{"compound": "CuMnCl3 (copper manganese chloride)", "space_group": "R-3, #148", "system": "temperature: 300", "method": "HSE06+D3", "four-phonon scattering fraction for heat-carrying phonons at 300 K (BTE, HSE06) [%]": 15.5, "phonon mean free path at which the normalized cumulative κL reaches 0.5 (BTE with HSE06, T = 300 K) [nm]": 28.8}